Calculated properties

Crystal  Method  Barrier height for holes going from the film to the substrate [eV]  Barrier height for electrons going from the substrate to the film [eV]
BeO(10-10)/CdBr2(0001) [4H polytype] heterojunction  r²SCAN+rVV10 with HSE06 band edges  -0.47  5.24